{"formula": "FeOCl-type ZrNI", "xc": "r2SCAN+rVV10", "electron mass within layers [m_e]": 0.31, "electron density of states mass [m_e]": 1.2, "effective density of conduction states at 300 K [per cm³]": 3.5e+19, "distance to the next conduction band [eV]": 1.66, "hole mass [m_e]": 0.45, "hole mass within layers [m_e]": 0.34}
{"formula": "KNbOBr2Cl2", "sg": "C2", "xc": "r2SCAN+rVV10", "electron mass within layers [m_e]": 1.8, "electron density of states mass [m_e]": 4.2, "effective density of conduction states at 300 K [per cm³]": 2.2e+20, "distance to the next conduction band [eV]": 0.59, "hole mass [m_e]": 2.6, "hole mass within layers [m_e]": 2.2}
{"formula": "Cu2GeF8", "sg": "C2/m", "xc": "r2SCAN+rVV10", "electron mass within layers [m_e]": 30, "electron density of states mass [m_e]": 15, "effective density of conduction states at 300 K [per cm³]": 1.4e+21, "distance to the next conduction band of its spin [eV]": 0.13, "hole density of states mass [m_e]": 43, "effective density of valence states at 300 K [per cm³]": 7e+21}
{"formula": "CeBiBr6", "sg": "C2/m", "xc": "r2SCAN+rVV10", "electron mass within layers [m_e]": 6.7, "electron density of states mass [m_e]": 10, "effective density of conduction states at 300 K [per cm³]": 8.1e+20, "distance to the next conduction band of its spin [eV]": 0.02, "hole density of states mass [m_e]": 26, "effective density of valence states at 300 K [per cm³]": 3.2e+21}
{"formula": "KOsOBr4", "sg": "C2/m", "xc": "r2SCAN+rVV10", "electron mass within layers [m_e]": 9.9, "electron density of states mass [m_e]": 6.6, "effective density of conduction states at 300 K [per cm³]": 4.2e+20, "distance to the next conduction band of its spin [eV]": 0.70, "hole mass [m_e]": 1.5, "hole mass within layers [m_e]": 1.4}
{"formula": "GeSbTe", "sg": "Pnna", "xc": "r2SCAN+rVV10", "electron mass within layers [m_e]": 0.53, "electron density of states mass [m_e]": 0.61, "effective density of conduction states at 300 K [per cm³]": 1.2e+19, "distance to the next conduction band [eV]": 0.07, "hole mass [m_e]": 0.77, "hole mass within layers [m_e]": 0.97}
{"formula": "YTeCl", "sg": "Pmmn", "xc": "r2SCAN+rVV10", "electron mass within layers [m_e]": 0.95, "electron density of states mass [m_e]": 2.0, "effective density of conduction states at 300 K [per cm³]": 7.1e+19, "distance to the next conduction band [eV]": 0.00, "hole mass [m_e]": 0.49, "hole mass within layers [m_e]": 0.33}
{"formula": "GeAsP", "sg": "P1", "xc": "r2SCAN+rVV10", "electron mass within layers [m_e]": 0.30, "electron density of states mass [m_e]": 0.39, "effective density of conduction states at 300 K [per cm³]": 6.2e+18, "distance to the next conduction band [eV]": 1.45, "hole mass [m_e]": 0.51, "hole mass within layers [m_e]": 0.82}
{"formula": "NbP2Se6", "sg": "P1", "xc": "r2SCAN+rVV10", "electron mass within layers [m_e]": 1.6, "electron density of states mass [m_e]": 2.0, "effective density of conduction states at 300 K [per cm³]": 7e+19, "distance to the next conduction band of its spin [eV]": 0.08, "distance to the conduction bottom of the other spin [eV]": 0.16, "hole mass [m_e]": 3.3}
{"formula": "NaHgAlCl4", "sg": "P21/m", "xc": "r2SCAN+rVV10", "electron mass within layers [m_e]": 0.67, "electron density of states mass [m_e]": 0.64, "effective density of conduction states at 300 K [per cm³]": 1.3e+19, "distance to the next conduction band [eV]": 0.62, "hole mass [m_e]": 3.6, "hole mass within layers [m_e]": 2.5}
{"formula": "C12H36AgBiI12N4", "sg": "P-1", "xc": "r2SCAN+rVV10", "electron mass within layers [m_e]": 1.2, "electron density of states mass [m_e]": 3.2, "effective density of conduction states at 300 K [per cm³]": 1.5e+20, "distance to the next conduction band [eV]": 0.01, "hole mass [m_e]": 0.76, "hole mass within layers [m_e]": 0.51}
{"formula": "RbH2SBr", "sg": "Pmma", "xc": "r2SCAN+rVV10", "electron mass within layers [m_e]": 0.48, "electron density of states mass [m_e]": 0.46, "effective density of conduction states at 300 K [per cm³]": 7.8e+18, "distance to the next conduction band [eV]": 0.99, "hole mass [m_e]": 1.8, "hole mass within layers [m_e]": 2.6}
{"formula": "AlPSe", "sg": "C2/m", "xc": "r2SCAN+rVV10", "electron mass within layers [m_e]": 0.23, "electron density of states mass [m_e]": 0.86, "effective density of conduction states at 300 K [per cm³]": 2e+19, "distance to the next conduction band [eV]": 1.22, "hole mass [m_e]": 0.96, "hole mass within layers [m_e]": 0.75}
{"formula": "Bi2Se4Cl7", "sg": "P-1", "xc": "r2SCAN+rVV10", "electron mass within layers [m_e]": 2.4, "electron density of states mass [m_e]": 4.2, "effective density of conduction states at 300 K [per cm³]": 2.1e+20, "distance to the next conduction band [eV]": 0.01, "hole mass [m_e]": 6.6, "hole mass within layers [m_e]": 5.5}
{"formula": "BaIn(BF4)F2", "sg": "P1", "xc": "DFT (r2SCAN)", "electron mass within layers [m_e]": 0.87, "electron density of states mass [m_e]": 0.88, "effective density of conduction states at 300 K [per cm³]": 2.1e+19, "distance to the next conduction band [eV]": 2.16, "hole mass [m_e]": 5.4, "hole mass within layers [m_e]": 3.7}
{"formula": "BaYbI4", "sg": "P2/m", "xc": "r2SCAN+rVV10", "electron mass within layers [m_e]": 0.49, "electron density of states mass [m_e]": 0.72, "effective density of conduction states at 300 K [per cm³]": 1.5e+19, "distance to the next conduction band [eV]": 0.33, "distance to the next valence band [eV]": 0.00}
{"formula": "LuSeCl", "sg": "Pmmn", "xc": "r2SCAN+rVV10", "electron mass within layers [m_e]": 0.93, "electron density of states mass [m_e]": 2.1, "effective density of conduction states at 300 K [per cm³]": 7.8e+19, "distance to the next conduction band [eV]": 0.00, "hole mass [m_e]": 0.64, "hole mass within layers [m_e]": 0.43}
{"formula": "MgIBr", "sg": "P21/m", "xc": "r2SCAN+rVV10", "electron mass within layers [m_e]": 0.28, "electron density of states mass [m_e]": 0.31, "effective density of conduction states at 300 K [per cm³]": 4.2e+18, "distance to the next conduction band [eV]": 0.26, "hole mass [m_e]": 0.82, "hole mass within layers [m_e]": 0.62}